DFT results

La2ScPd3Al4 (No. 115); DFT (r2SCAN); energy above hull: 111 meV/atom; cohesive energy: 4.58 eV/atom; states at Fermi level: 0.78 per eV per atom; unenhanced Sommerfeld coefficient: 18.4 mJ/(mol K²); density: 5.94 g/cm³
Y3Au2Zn9 (No. 71); DFT (r2SCAN); energy above hull: 28 meV/atom; cohesive energy: 2.79 eV/atom; states at Fermi level: 0.38 per eV per atom; unenhanced Sommerfeld coefficient: 12.7 mJ/(mol K²); density: 8.33 g/cm³; formation energy with spin-orbit coupling: -0.476 eV/atom
Ca2Pd6Sb (C2/m); DFT (r2SCAN); energy above hull: 31 meV/atom; cohesive energy: 4.12 eV/atom; states at Fermi level: 0.45 per eV per atom; unenhanced Sommerfeld coefficient: 9.63 mJ/(mol K²); density: 8.14 g/cm³; formation energy with spin-orbit coupling: -0.632 eV/atom
Mg2CuGa (No. 11); DFT (r2SCAN); energy above hull: 45 meV/atom; cohesive energy: 2.69 eV/atom; states at Fermi level: 0.30 per eV per atom; unenhanced Sommerfeld coefficient: 2.80 mJ/(mol K²); density: 4.38 g/cm³
Y3Ag2Zn4 (No. 12); DFT (r2SCAN); energy above hull: 33 meV/atom; cohesive energy: 3.04 eV/atom; states at Fermi level: 0.70 per eV per atom; unenhanced Sommerfeld coefficient: 14.94 mJ/(mol K²); density: 6.63 g/cm³
Mg2Zn5Ga4 (No. 71); DFT (r2SCAN); energy above hull: 90 meV/atom; cohesive energy: 2.01 eV/atom; states at Fermi level: 0.27 per eV per atom; unenhanced Sommerfeld coefficient: 6.9 mJ/(mol K²); density: 5.63 g/cm³
BiNi2O4 (No. 227); DFT (r2SCAN); energy above hull: 87 meV/atom; cohesive energy: 4.38 eV/atom; states at Fermi level: 0.31 per eV per atom; unenhanced Sommerfeld coefficient: 5.11 mJ/(mol K²); density: 7.76 g/cm³; formation energy with spin-orbit coupling: -1.045 eV/atom
ScHf5N3 (No. 12); DFT (r2SCAN); energy above hull: 75 meV/atom; cohesive energy: 6.93 eV/atom; states at Fermi level: 0.37 per eV per atom; unenhanced Sommerfeld coefficient: 7.83 mJ/(mol K²); density: 11.76 g/cm³; formation energy with spin-orbit coupling: -1.347 eV/atom